compound & symmetry & system & method & remark & ω_max(Γ) [1/cm] \\
\hline
GaAl4N5 & I4/m & +1% uniaxial strain along [001] & r²SCAN & without LO-TO splitting & 722 \\